Computed values

PBEsol gives La₂Rh₄PdAs₃ [#115] a cell volume (10 atoms) of 180.9 Å³.